- Cd₈Te₇Se (#216), point defect Te_Cd, site 16e at 0.62 0.62 0.62: r2SCAN+rVV10 with HSE06 band edges (remark: further charges may be stable) zero-phonon line (ZPL) for electron capture at q = +1 1.12 eV, lattice reorganization energy λ (e⁻ capture, initial q = +1) 0.46 eV, ⟨ħω⟩ (e⁻ capture, initial q = +1) 12 meV, classical CC-diagram barrier to nonradiative electron trapping by a defect of charge +1 0.23 eV, luminescence band maximum for radiative capture of an electron by the defect with charge +1 0.66 eV, emission FWHM at room temperature for electron capture in charge state +1 0.37 eV
- CdZnTe₂ (#156), point defect Te_Cd: r2SCAN+rVV10 with HSE06 band edges (remark: further charges may be stable) zero-phonon line energy E_ZPL for capture of a hole by the defect with charge -2 1.08 eV, lattice relaxation energy for hole capture by the -2 charge state 0.30 eV, average phonon energy for hole capture in charge state -2 12 meV, Huang–Rhys factor (lower bound) for hole capture in the -2 charge state 25.7, classical nonradiative hole-trapping barrier (defect charge -2 before capture) 0.50 eV, luminescence band maximum for radiative capture of a hole by the defect with charge -2 0.78 eV
- Hf3ZrO8 (I-42m), Nb on Hf's site, site 2a at 0 0 0: r2SCAN with HSE06 band edges zero-phonon line energy E_ZPL for capture of a hole by the defect with charge 0 4.03 eV, lattice relaxation energy for hole capture by the 0 charge state 0.99 eV, average phonon energy for hole capture in charge state 0 66 meV, Huang–Rhys factor (lower bound) for hole capture in the 0 charge state 14.9, classical nonradiative hole-trapping barrier (defect charge 0 before capture) 2.34 eV, luminescence band maximum for radiative capture of a hole by the defect with charge 0 3.04 eV
- C₄H₄BrN₂NaO₃ (#15), point defect F_O, site 8f at 0.15 0.36 0.86: r2SCAN+rVV10 with HSE06 band edges zero-phonon line (ZPL) for electron capture at q = 0 2.45 eV, lattice reorganization energy λ (e⁻ capture, initial q = 0) 2.67 eV
- ThNI (#129), point defect Mn_Th: r2SCAN+rVV10 with HSE06 band edges (remark: further charges may be stable) zero-phonon line energy E_ZPL for capture of a hole by the defect with charge -2 2.79 eV, lattice relaxation energy for hole capture by the -2 charge state 0.83 eV, average phonon energy for hole capture in charge state -2 57 meV, Huang–Rhys factor (lower bound) for hole capture in the -2 charge state 14.4, classical nonradiative hole-trapping barrier (defect charge -2 before capture) 1.17 eV, luminescence band maximum for radiative capture of a hole by the defect with charge -2 1.96 eV
- CaTe3O8 (C2/c), C on O's site, site 8f at 0.1 0.24 0.12: r2SCAN with HSE06 band edges zero-phonon line energy E_ZPL for capture of a hole by the defect with charge -2 2.23 eV, lattice relaxation energy for hole capture by the -2 charge state 0.81 eV, average phonon energy for hole capture in charge state -2 49 meV, Huang–Rhys factor (lower bound) for hole capture in the -2 charge state 16.7, classical nonradiative hole-trapping barrier (defect charge -2 before capture) 0.62 eV, luminescence band maximum for radiative capture of a hole by the defect with charge -2 1.42 eV
- Ca₃Al₂P₄ (#15), point defect Alᵢ: r2SCAN with HSE06 band edges zero-phonon line energy E_ZPL for capture of a hole by the defect with charge +2 1.00 eV, lattice relaxation energy for hole capture by the +2 charge state 0.25 eV, average phonon energy for hole capture in charge state +2 34 meV, Huang–Rhys factor (lower bound) for hole capture in the +2 charge state 7.4, classical nonradiative hole-trapping barrier (defect charge +2 before capture) 0.57 eV, luminescence band maximum for radiative capture of a hole by the defect with charge +2 0.75 eV
- Sr₅Ti₂N₆ (#15), point defect V_Ti: r2SCAN with HSE06 band edges (remark: further charges may be stable) zero-phonon line energy E_ZPL for capture of a hole by the defect with charge -1 1.53 eV, lattice relaxation energy for hole capture by the -1 charge state 0.66 eV, average phonon energy for hole capture in charge state -1 66 meV, classical nonradiative hole-trapping barrier (defect charge -1 before capture) 0.29 eV, luminescence band maximum for radiative capture of a hole by the defect with charge -1 0.87 eV, photoluminescence linewidth at room temperature for recombination of a valence-band hole with the defect in charge state -1 0.53 eV
- 4H-SiC, point defect Tiᵢ: r2SCAN with HSE06 band edges zero-phonon line energy E_ZPL for capture of a hole by the defect with charge +1 1.96 eV, lattice relaxation energy for hole capture by the +1 charge state 0.39 eV, average phonon energy for hole capture in charge state +1 91 meV, Huang–Rhys factor (lower bound) for hole capture in the +1 charge state 4.3, classical nonradiative hole-trapping barrier (defect charge +1 before capture) 1.62 eV, luminescence band maximum for radiative capture of a hole by the defect with charge +1 1.58 eV
- AlTaO4 (I41md), F on O's site, site 8b at 0 0.2 0.25: r2SCAN with HSE06 band edges (remark: further charges may be stable) zero-phonon line energy E_ZPL for capture of a hole by the defect with charge 0 3.52 eV, lattice relaxation energy for hole capture by the 0 charge state 1.07 eV, average phonon energy for hole capture in charge state 0 79 meV, Huang–Rhys factor (lower bound) for hole capture in the 0 charge state 13.6, classical nonradiative hole-trapping barrier (defect charge 0 before capture) 1.40 eV, luminescence band maximum for radiative capture of a hole by the defect with charge 0 2.45 eV
- CuAlS2 (P-4m2), S vacancy: r2SCAN with HSE06 band edges zero-phonon line energy E_ZPL for capture of a hole by the defect with charge -1 1.74 eV, lattice relaxation energy for hole capture by the -1 charge state 0.31 eV, average phonon energy for hole capture in charge state -1 32 meV, Huang–Rhys factor (lower bound) for hole capture in the -1 charge state 9.7, classical nonradiative hole-trapping barrier (defect charge -1 before capture) 1.68 eV, luminescence band maximum for radiative capture of a hole by the defect with charge -1 1.43 eV
- orthorhombic perovskite PrInO₃, point defect V_Pr: r2SCAN with HSE06 band edges zero-phonon line (ZPL) for electron capture at q = -2 2.59 eV, lattice reorganization energy λ (e⁻ capture, initial q = -2) 1.04 eV, ⟨ħω⟩ (e⁻ capture, initial q = -2) 43 meV, lower bound on the Huang–Rhys factor S for electron capture in charge state -2 24.1, classical CC-diagram barrier to nonradiative electron trapping by a defect of charge -2 0.58 eV, luminescence band maximum for radiative capture of an electron by the defect with charge -2 1.55 eV
- YSc₂N₃ (#164), point defect V_Y: r2SCAN with HSE06 band edges zero-phonon line energy E_ZPL for capture of a hole by the defect with charge +2 0.53 eV, lattice relaxation energy for hole capture by the +2 charge state 0.98 eV, average phonon energy for hole capture in charge state +2 34 meV, Huang–Rhys factor (lower bound) for hole capture in the +2 charge state 28.7, classical nonradiative hole-trapping barrier (defect charge +2 before capture) 0.05 eV
- Ba3(BO3)As (P63/mmc), Fe on Ba's site, site 2b at 0 0 0.25: r2SCAN with HSE06 band edges zero-phonon line energy E_ZPL for capture of a hole by the defect with charge -1 1.69 eV, lattice relaxation energy for hole capture by the -1 charge state 0.87 eV, average phonon energy for hole capture in charge state -1 37 meV, Huang–Rhys factor (lower bound) for hole capture in the -1 charge state 23.5, classical nonradiative hole-trapping barrier (defect charge -1 before capture) 0.19 eV, luminescence band maximum for radiative capture of a hole by the defect with charge -1 0.82 eV
- luzonite-type InGa₃P₄ (#215), point defect Gaᵢ: r2SCAN with HSE06 band edges (remark: further charges may be stable) zero-phonon line (ZPL) for electron capture at q = +2 1.60 eV, lattice reorganization energy λ (e⁻ capture, initial q = +2) 0.09 eV, luminescence band maximum for radiative capture of an electron by the defect with charge +2 1.51 eV, emission FWHM at room temperature for electron capture in charge state +2 0.16 eV
- CaGa2Se4 (I422), Ga vacancy: r2SCAN+rVV10 with HSE06 band edges zero-phonon line (ZPL) for electron capture at q = -2 0.94 eV, lattice reorganization energy λ (e⁻ capture, initial q = -2) 0.51 eV, ⟨ħω⟩ (e⁻ capture, initial q = -2) 18 meV, lower bound on the Huang–Rhys factor S for electron capture in charge state -2 27.9, classical CC-diagram barrier to nonradiative electron trapping by a defect of charge -2 0.09 eV, luminescence band maximum for radiative capture of an electron by the defect with charge -2 0.43 eV
- Y₂(CN₂)₃ (#12), point defect V_Y: r2SCAN with HSE06 band edges (remark: further charges may be stable) zero-phonon line (ZPL) for electron capture at q = -2 1.73 eV, lattice reorganization energy λ (e⁻ capture, initial q = -2) 0.65 eV, ⟨ħω⟩ (e⁻ capture, initial q = -2) 52 meV, lower bound on the Huang–Rhys factor S for electron capture in charge state -2 12.6, classical CC-diagram barrier to nonradiative electron trapping by a defect of charge -2 0.44 eV, luminescence band maximum for radiative capture of an electron by the defect with charge -2 1.08 eV
- BaTiO₃ (#20), point defect C_O, site 8c at 0.0 0.16 0.92: r2SCAN with HSE06 band edges zero-phonon line energy E_ZPL for capture of a hole by the defect with charge +2 2.08 eV, lattice relaxation energy for hole capture by the +2 charge state 0.91 eV, average phonon energy for hole capture in charge state +2 88 meV, Huang–Rhys factor (lower bound) for hole capture in the +2 charge state 10.3, luminescence band maximum for radiative capture of a hole by the defect with charge +2 1.17 eV
- α-LaB₃O₆, point defect Mg_La: r2SCAN with HSE06 band edges (remark: further charges may be stable) zero-phonon line (ZPL) for electron capture at q = 0 5.70 eV, lattice reorganization energy λ (e⁻ capture, initial q = 0) 1.38 eV, ⟨ħω⟩ (e⁻ capture, initial q = 0) 95 meV, classical CC-diagram barrier to nonradiative electron trapping by a defect of charge 0 3.37 eV, luminescence band maximum for radiative capture of an electron by the defect with charge 0 4.32 eV, emission FWHM at room temperature for electron capture in charge state 0 0.87 eV
- Na₃DyCl₆ (#14), point defect Hf_Dy: r2SCAN+rVV10 with HSE06 band edges (remark: further charges may be stable) zero-phonon line energy E_ZPL for capture of a hole by the defect with charge 0 4.89 eV, lattice relaxation energy for hole capture by the 0 charge state 0.87 eV, average phonon energy for hole capture in charge state 0 32 meV, Huang–Rhys factor (lower bound) for hole capture in the 0 charge state 27.1, classical nonradiative hole-trapping barrier (defect charge 0 before capture) 4.64 eV, luminescence band maximum for radiative capture of a hole by the defect with charge 0 4.02 eV
- Cu₂MoSe₄ (#111), point defect Mn_Cu: r2SCAN+rVV10 with HSE06 band edges zero-phonon line energy E_ZPL for capture of a hole by the defect with charge -1 1.14 eV, lattice relaxation energy for hole capture by the -1 charge state 0.06 eV, luminescence band maximum for radiative capture of a hole by the defect with charge -1 1.08 eV, photoluminescence linewidth at room temperature for recombination of a valence-band hole with the defect in charge state -1 0.13 eV
- chalcopyrite CuAlTe₂, point defect Si_Al: r2SCAN+rVV10 with HSE06 band edges zero-phonon line energy E_ZPL for capture of a hole by the defect with charge 0 1.23 eV, lattice relaxation energy for hole capture by the 0 charge state 0.20 eV, average phonon energy for hole capture in charge state 0 21 meV, Huang–Rhys factor (lower bound) for hole capture in the 0 charge state 9.5, classical nonradiative hole-trapping barrier (defect charge 0 before capture) 1.36 eV, luminescence band maximum for radiative capture of a hole by the defect with charge 0 1.03 eV
- Be₂Sn₂As₃P (#5), point defect Cr_Sn: r2SCAN with HSE06 band edges zero-phonon line (ZPL) for electron capture at q = 0 0.71 eV, lattice reorganization energy λ (e⁻ capture, initial q = 0) 0.19 eV, ⟨ħω⟩ (e⁻ capture, initial q = 0) 34 meV, lower bound on the Huang–Rhys factor S for electron capture in charge state 0 5.5, classical CC-diagram barrier to nonradiative electron trapping by a defect of charge 0 0.36 eV, luminescence band maximum for radiative capture of an electron by the defect with charge 0 0.52 eV
- BiB₂O₄F (#145), point defect N_O, site 3a at 0.15 0.35 0.6: r2SCAN with HSE06 band edges zero-phonon line (ZPL) for electron capture at q = 0 3.91 eV, lattice reorganization energy λ (e⁻ capture, initial q = 0) 1.29 eV, ⟨ħω⟩ (e⁻ capture, initial q = 0) 80 meV, classical CC-diagram barrier to nonradiative electron trapping by a defect of charge 0 1.33 eV, luminescence band maximum for radiative capture of an electron by the defect with charge 0 2.62 eV, emission FWHM at room temperature for electron capture in charge state 0 0.79 eV